r2SCAN+rVV10 predicts that PdAgSb6 (space group C2/m) has a states at Fermi level with spin-orbit coupling of 0.45 per eV per atom.

r2SCAN meta-GGA gives Pt2Pd2Ca2P3 (space group I-4m2) a states at Fermi level with spin-orbit coupling of 0.35 per eV per atom.

r2SCAN meta-GGA gives IrBaTl2O6 (space group Pmn21) a states at Fermi level with spin-orbit coupling of 0.22 per eV per atom.

r2SCAN+rVV10 predicts that Bi2Te (space group I41/amd) has a states at Fermi level with spin-orbit coupling of 0.27 per eV per atom.

r2SCAN meta-GGA gives Pt4Ti (space group P4/mmm) a states at Fermi level with spin-orbit coupling of 0.46 per eV per atom and a cohesive energy with spin-orbit coupling of 5.79 eV/atom.

r2SCAN meta-GGA gives AuCeSiH (space group P-3m1) a states at Fermi level with spin-orbit coupling of 0.23 per eV per atom.

r2SCAN meta-GGA predicts that Sn5Rh3Ca2 (space group Cmc21) has a states at Fermi level with spin-orbit coupling of 0.54 per eV per atom.

r2SCAN meta-GGA gives La4RuAu3 (space group P4/mmm) a states at Fermi level with spin-orbit coupling of 0.71 per eV per atom.

r2SCAN meta-GGA predicts that Ag2Au9Ga (space group P4/mmm) has a states at Fermi level with spin-orbit coupling of 0.29 per eV per atom.

r2SCAN meta-GGA gives FeHf2Sc (space group Cmcm) a states at Fermi level with spin-orbit coupling of 0.98 per eV per atom and a cohesive energy with spin-orbit coupling of 5.16 eV/atom.

r2SCAN+rVV10 predicts that TaS3 (tantalum trisulfide) (space group P21/m) has a states at Fermi level with spin-orbit coupling of 0.23 per eV per atom and a cohesive energy with spin-orbit coupling of 5.18 eV/atom.

r2SCAN meta-GGA predicts that La2IrSi2 (space group C2/m) has a states at Fermi level with spin-orbit coupling of 0.73 per eV per atom and a cohesive energy with spin-orbit coupling of 5.61 eV/atom.

r2SCAN meta-GGA predicts that Ni2Pt3Cu4 (space group C2/m) has a states at Fermi level with spin-orbit coupling of 0.65 per eV per atom and a cohesive energy with spin-orbit coupling of 4.55 eV/atom.

r2SCAN meta-GGA predicts that SmPtGe (space group Pnma) has a states at Fermi level with spin-orbit coupling of 0.48 per eV per atom.

r2SCAN meta-GGA predicts that In2AuPd3Ca2 (space group P3m1) has a states at Fermi level with spin-orbit coupling of 0.43 per eV per atom.

r2SCAN meta-GGA gives PtCo2 (space group Cm) a states at Fermi level with spin-orbit coupling of 0.80 per eV per atom and a cohesive energy with spin-orbit coupling of 4.85 eV/atom.

r2SCAN meta-GGA predicts that IrCsO3 (space group P63/mmc) has a states at Fermi level with spin-orbit coupling of 0.53 per eV per atom.

r2SCAN meta-GGA predicts that Hf2TiAu (space group P4/mmm) has a states at Fermi level with spin-orbit coupling of 0.86 per eV per atom.

r2SCAN meta-GGA predicts that Sc4HfIr5 (space group P4/mmm) has a states at Fermi level with spin-orbit coupling of 0.28 per eV per atom and a cohesive energy with spin-orbit coupling of 6.48 eV/atom.

r2SCAN+U gives SnCoSr2O6 (space group P4/mmm) a states at Fermi level with spin-orbit coupling of 0.05 per eV per atom.

r2SCAN meta-GGA predicts that RhNiTa (space group P63/mmc) has a states at Fermi level with spin-orbit coupling of 0.33 per eV per atom and a cohesive energy with spin-orbit coupling of 6.22 eV/atom.

r2SCAN meta-GGA predicts that full-Heusler Rh2MnSb (space group Fm-3m) has a states at Fermi level with spin-orbit coupling of 0.56 per eV per atom.

r2SCAN meta-GGA gives Y2Rh12Sb7 (space group P-3) a states at Fermi level with spin-orbit coupling of 0.73 per eV per atom.

r2SCAN meta-GGA gives SnAl5Ca5 (space group P-6m2) a states at Fermi level with spin-orbit coupling of 0.37 per eV per atom.